DFT results

Task: estimate the DFT (r2SCAN) result for CsK2Ho(PO4)2 (space group P-3m1, trigonal).
Answer: root mean square atomic displacement (Cs, ∥ c, 298 K) 0.106 Å, root-mean-square displacement of cesium perpendicular to the c axis at 298 K 0.136 Å, root mean square atomic displacement (K, ∥ c, 298 K) 0.155 Å, root-mean-square displacement of potassium perpendicular to the c axis at 298 K 0.115 Å, root mean square atomic displacement (Ho, ∥ c, 298 K) 0.092 Å and root-mean-square displacement of holmium perpendicular to the c axis at 298 K 0.068 Å